Simulation summary

Calculations on the (100) surface of monoclinic rubidium dichromate (C2/c) with r2SCAN (remark: on (100), nearest to O) yield a dissociative adsorption barrier of gas-phase H2 (r2SCAN) of 1.34 eV, a r2SCAN energy of H2 fragments coadsorbed on neighboring sites of 0.07 eV and an E_TS for H2 dissociation in r2SCAN of 1.34 eV.

With r2SCAN, we obtain for the (100) surface of monoclinic Ag2CdS2SiTe2 (C2) (remark: on (100), next to Ag and S) a dissociative adsorption barrier of gas-phase H2 (r2SCAN) of 1.597 eV, a r2SCAN energy of H2 fragments coadsorbed on neighboring sites of 1.42 eV and an E_TS for H2 dissociation in r2SCAN of 1.60 eV.